Crystal & Space group & System & Functional & Remark & Result \\
\hline
FeIr6Pt & P4/mmm & neutral Ir vacancy (next to 2 Fe, 8 Ir and 2 Pt), 32-atom cell & r²SCAN & doubtful & total spin moment ms of the cell 13.14 μB \\
Al3B5N5P3 & Cm & neutral Al vacancy (site 3 of 3), supercell size: 32 atoms & rVV10 & doubtful: the moment doesn't fit the electron count, so bands are partly filled on this k-mesh & total spin moment ms of the cell 0.846 μB; max. atomic spin moment ms 0.111 μB \\
Ca3Cu2Zn2P4 & P-3m1 & Si incorporated on the P sublattice (3-fold site), 1 out of 12 & PBEsol & doubtful & total spin moment ms of the cell 0.218 μB; max. atomic spin moment ms 0.021 μB \\
Hf3ZrS7Se & Pm & Nb incorporated on the Hf sublattice (site 2 of 3), 1 out of 6 & LDA & doubtful & total spin moment ms of the cell 0.993 μB; max. atomic spin moment ms 0.567 μB \\
Ti4AlN3 & P63/mmc & B incorporated on the N sublattice (site 2 of 2), 4.17% B substitution & r²SCAN & doubtful: the moment doesn't fit the electron count, so bands are partly filled on this k-mesh & total spin moment ms of the cell 0.975 μB; max. atomic spin moment ms 0.058 μB \\
RhCo2Ni3Al6 & P4mm & Pd incorporated on the Rh sublattice, 1 out of 4 & PBEsol & doubtful & total spin moment ms of the cell 0.000 μB \\
Cd7ZnS5Se3 & P3m1 & neutral Cd vacancy (site 3 of 7), supercell size: 48 atoms & PBEsol & doubtful: the moment doesn't fit the electron count, so bands are partly filled on this k-mesh & total spin moment ms of the cell 0.690 μB; max. atomic spin moment ms 0.100 μB \\
GdNbO4 & C2/c & Ta incorporated on the Nb sublattice, 1 out of 4 & BEEF-vdW & - & total spin moment ms of the cell 28 μB; max. atomic spin moment ms 6.760 μB \\
β-TaNO & P21/c & Se substituting for Ta, 1 in 8 & r²SCAN+rVV10 & - & total spin moment ms of the cell 1 μB; max. atomic spin moment ms 0.502 μB \\
Bi6TeO12 & R-3 & Ge incorporated on the Bi sublattice, 8.33% Ge substitution & r²SCAN & - & total spin moment ms of the cell 1 μB; max. atomic spin moment ms 0.144 μB \\
ordered Ga0.75Al0.25N & R3m & neutral Ga vacancy (site 3 of 3), supercell size: 32 atoms & vdW-DF & - & total spin moment ms of the cell 3 μB; max. atomic spin moment ms 0.748 μB \\
Li5IrO4 & C2/m & neutral H interstitial, 30-atom cell & HSE06 & - & total spin moment ms of the cell 5 μB; max. atomic spin moment ms 1.450 μB \\